Simulation summary

## HfMg2O4 (C2/m), mobile electrons
HSE06 with spin–orbit coupling results
maximum S²σ/τ at 300 K: 3.2 ×10¹⁰ W/(m K² s)
maximum S²σ/τ at 600 K: 8.7 ×10¹⁰ W/(m K² s)
maximum S²σ/τ at 900 K: 16 ×10¹⁰ W/(m K² s)

## RaNb5O8 (P4/m)
DFT-r2SCAN results
imaginary part of the interband dielectric function at 3 eV: 6.6
imaginary part of the interband dielectric function at 5 eV: 8.6

## Ag2GeSr2 (C2/c), (010) surface plane, film thickness 8.9 Å
PET-OMAD-S (machine-learned potential) results
surface energy: 0.65 J m⁻²

## VNi9Sn2 (P4/mmm)
DFT-r2SCAN results
unscreened Drude plasma energy: 2.06 eV
lowest bare plasma energy over all polarisations: 1.66 eV
lowest plasmon frequency: 15.91 eV
plasmonic figure of merit −ε′/ε″ at 633 nm: 0.38
αs (opaque sample): 34 %
T_lum (film thickness 10 nm): 18 %

## O5SiSr3 (P4/ncc), mobile electrons
r2SCAN with spin–orbit coupling results
peak thermoelectric power factor per relaxation time at 300 K for a thermopower magnitude of 100 μV/K or more: 2.7 ×10¹⁰ W/(m K² s)
peak thermoelectric power factor per relaxation time at 600 K for a thermopower magnitude of 100 μV/K or more: 7.9 ×10¹⁰ W/(m K² s)
peak thermoelectric power factor per relaxation time at 900 K for a thermopower magnitude of 100 μV/K or more: 26 ×10¹⁰ W/(m K² s)

## Mg2CdZnO4 (R-3m)
DFT (LDA) results
average electron effective mass: 0.27 m₀

## Ag5Au4Sb (P-1)
DFT-r2SCAN results
elastic constant C44: 28.8 GPa
elastic constant C55: 25.5 GPa
elastic constant C66: 19.0 GPa
elastic constant C14: 7.3 GPa
elastic constant C15: 5.9 GPa
elastic constant C16: -4.5 GPa

## Pd5Pt6Au (Immm)
DFT-r2SCAN results
plasma frequency ωp: 5.61 eV
Fermi-surface rms average of vF: 3.44 ×10⁵ m/s
ρ·λ: 6.59 ×10⁻¹⁶ Ω m²
plasma frequency along the direction where it is lowest: 5.41 eV
ωp,max: 5.83 eV
resistivity scaling figure of merit ρλ for the best axis: 6.29 ×10⁻¹⁶ Ω m²

## Fe2NiPdN (P4/mmm)
r2SCAN with spin–orbit coupling results
Ni orbital moment for magnetization along the c axis: 0.031 Bohr magnetons
N orbital moment for magnetization along the c axis: 0.002 Bohr magnetons
orbital moment of Ni for a-axis magnetisation: 0.016 Bohr magnetons

## Cs2PbS4Zn2 (C2/m)
r2SCAN+rVV10 results
ΔE_hull: 21 meV atom⁻¹
cohesive energy: 3.34 eV/atom
density: 4.97 g/cc
formation enthalpy with spin-orbit coupling: -1.054 eV/atom

## GeO3V (R-3), start: HSE06
spin-polarised G₀W₀@HSE06 (with r2SCAN+U's spin-orbit coupling added) results
fundamental gap from one-shot GW on top of HSE06 including spin–orbit effects: 3.07 eV
energy separation between spin-up and spin-down conduction band minima from one-shot GW on HSE06 with spin-orbit interaction: 0.00 eV
separation between the CBM and the lowest empty d state in spin-orbit-corrected one-shot GW starting from HSE06: 1.49 eV

## Br2F2U (C2/m)
r2SCAN+rVV10 results
net magnetization: 0.40 μB/atom

## TiGeO4 (P21/c), Al on Ge's site
r2SCAN with HSE06 band edges results
no-phonon line energy for electron trapping by the defect in charge state 0: 2.93 eV
Franck–Condon shift for electron capture at charge 0: 1.07 eV
average phonon energy for electron capture in charge state 0: 60 meV
Huang–Rhys factor (lower bound) for electron capture in the 0 charge state: 17.8
classical energy barrier to non-radiative electron capture by the defect in charge state 0: 0.81 eV
luminescence band maximum for radiative capture of an electron by the defect with charge 0: 1.86 eV

## BaSrMgNbO6 (F-43m)
DFT-r2SCAN results
imaginary part of the interband dielectric function at 3 eV: 0.13
imaginary part of the interband dielectric function at 5 eV: 5.1

## DyFeSi (P4/nmm)
HSEsol results
net magnetization: 1.84 μB/atom
experimental value: saturation moment per atom 1.73 μB (PbFCl type)

## LaZr3N4 (Pm-3m)
DFT-r2SCAN results
density: 7.14 g/cc
energy relative to competing phases: 274 meV atom⁻¹
cohesive energy: 6.60 eV/atom
Fermi-level density of states: 0.31 per eV per atom